Computed values

r²SCAN + SOC gives electrons in CaZrO3 in Cmcm a Seebeck coefficient at 300 K (doping 1e+18 per cm³) of -469 μV/K, a Seebeck coefficient at 300 K (doping 1e+19 per cm³) of -274 μV/K, a Seebeck coefficient at 300 K (doping 1e+20 per cm³) of -107 μV/K and a Seebeck coefficient at 300 K (doping 1e+21 per cm³) of -37 μV/K. HSE06 + SOC gives conduction electrons in PbBPO5 in P3_121 a Seebeck coefficient at 300 K (doping 1e+18 per cm³) of -628 μV/K, a Seebeck coefficient at 300 K (doping 1e+19 per cm³) of -430 μV/K, a Seebeck coefficient at 300 K (doping 1e+20 per cm³) of -235 μV/K and a Seebeck coefficient at 300 K (doping 1e+21 per cm³) of -71 μV/K. r²SCAN + SOC predicts that free holes in austinite (CaZn(AsO4)(OH)) has a Seebeck coefficient at 300 K (doping 1e+18 per cm³) of 705 μV/K, a Seebeck coefficient at 300 K (doping 1e+19 per cm³) of 507 μV/K, a Seebeck coefficient at 300 K (doping 1e+20 per cm³) of 310 μV/K and a Seebeck coefficient at 300 K (doping 1e+21 per cm³) of 118 μV/K. r²SCAN + SOC predicts that free holes in NaHg2O2I in P6_222 has a Seebeck coefficient at 300 K (doping 1e+18 per cm³) of 636 μV/K, a Seebeck coefficient at 300 K (doping 1e+19 per cm³) of 438 μV/K, a Seebeck coefficient at 300 K (doping 1e+20 per cm³) of 242 μV/K and a Seebeck coefficient at 300 K (doping 1e+21 per cm³) of 61 μV/K.